At the r2SCAN level, Cd2PbO4 (space group Pbam) shows a magnetic moment of 0.00 μB/formula unit. According to r2SCAN, BaAl2S4 (space group Cccm) has a magnetic moment of 0.00 μB/formula unit. At the r2SCAN+rVV10 level, KSb (space group P21/c) shows a magnetic moment of 0.00 μB/formula unit. At the r2SCAN level, Nb2SnSb3 (space group Cm) shows a magnetic moment of 0.00 μB/formula unit.